Si2GeSn in Cm (uniaxial strain ∥ [010]: -1.5%, transverse dimensions constant) was studied in PET-OMAD-S (machine-learned potential), where its energy difference ΔE with respect to the unstrained lattice equals 1.947 meV/atom and its σ_uniaxial (tensile > 0) equals -1.681 GPa.